DFT results

ZrTi3N2 (space group Amm2) by r2SCAN+D3(BJ) => conventional cell volume 156.6 Å³, number of formula units Z 2
Ge6SiC (space group P3m1) by r2SCAN meta-GGA => conventional cell volume 158.0 Å³, number of atoms in the cell 8